Q: What does GGA-PBEsol give for C at the N position in La3NTe3 [#12] (substituted fraction x = 1/4) (remark: doubtful: the moment doesn't fit the electron count, so bands are partly filled on this k-mesh)?
A: The total spin moment m_s of the cell is 0.833 Bohr magnetons and the max. atomic spin moment m_s is 0.203 Bohr magnetons.

Task: estimate the PBEsol+D3 result for O at the F position in Hg3S2F2 [#199] (with 12.5% oxygen).
Answer: total spin moment m_s of the cell 1 Bohr magnetons and max. atomic spin moment m_s 0.510 Bohr magnetons

Task: estimate the r²SCAN+rVV10 result for a neutral I-on-Hg antisite in KHgC2N2I [#63] (calculated in a cell of 28 atoms) (remark: doubtful).
Answer: total spin moment m_s of the cell 0.110 Bohr magnetons and max. atomic spin moment m_s 0.024 Bohr magnetons

Q: What does r²SCAN+D3(BJ) give for a neutral P vacancy (site 5 of 6) in In5Ga3P6As2 [#6] (calculated in a cell of 32 atoms) (remark: doubtful)?
A: The total spin moment m_s of the cell is 0.333 Bohr magnetons and the max. atomic spin moment m_s is 0.037 Bohr magnetons.

Task: estimate the r²SCAN+D4 result for Bi at the Se position (site 1 of 4) in Zn3Se2Te [#156] (substituted fraction x = 1/16) (remark: doubtful: the moment doesn't fit the electron count, so bands are partly filled on this k-mesh).
Answer: total spin moment m_s of the cell 0.797 Bohr magnetons and max. atomic spin moment m_s 0.211 Bohr magnetons

Q: What does rVV10 give for a neutral Li interstitial in CaSb2O4 [C2/m] (28-atom cell)?
A: The total spin moment m_s of the cell is 1 Bohr magnetons and the max. atomic spin moment m_s is 0.054 Bohr magnetons.

Q: What does r²SCAN give for P at the Te position in Ag2TeI4 [#87] (substituted fraction x = 1/4)?
A: The total spin moment m_s of the cell is 0.998 Bohr magnetons and the max. atomic spin moment m_s is 0.373 Bohr magnetons.

Task: estimate the vdW-DF2 result for Sb substituting for Se in GdCuOSe [P4/nmm] (1 in 8) (remark: doubtful).
Answer: total spin moment m_s of the cell 55.67 Bohr magnetons and max. atomic spin moment m_s 6.730 Bohr magnetons